Computed values

DFT-HSE06 predicts that Ca2Ge (space group Fm-3m) has a calculated VBM–CBM gap of 1.03 eV.

HSE12 gives cubic Pb6SiS8 (space group F-43m) a calculated VBM–CBM gap of 3.07 eV.

DFT-HSE06 predicts that Na3VO4 (space group Pmn21) has a calculated VBM–CBM gap of 5.76 eV.

Experimentally, YCo3B2 (P6/mmm) has a band gap of 0 eV (a metal, no gap). DFT-r2SCAN gives hexagonal YCo3B2 (space group P6/mmm) a calculated VBM–CBM gap of 0.00 eV.